According to r2SCAN+rVV10, the HgI2(001) [P4_2/nmc]/RaF2(110) [Fm-3m] interface has a W_sep of 0.11 J m⁻², a shortest interatomic distance across the interface of 2.35 Å and an interface dipole potential of 1.58 eV. According to r2SCAN+rVV10, the Y3TaO7(010) [C222_1]/AlGa3N4(010) [Cm] [wurtzite (11-20)] interface has a W_sep of 1.39 J m⁻², a shortest interatomic distance across the interface of 1.74 Å and an interface dipole potential of 0.00 eV. According to r2SCAN+rVV10, P63/mmc Zr(0001) on Cmc21 SrBi2Ta2O9(110) (remark: this method failed a lab check: work of separation) has a W_sep of 3.97 J m⁻². At the r2SCAN+rVV10 level, P63/mmc Nd(0001) on P-3m1 TiTe2(0001), fit 2 shows a W_sep of 2.03 J m⁻², a shortest interatomic distance across the interface of 3.13 Å and a CPD of -1.71 eV.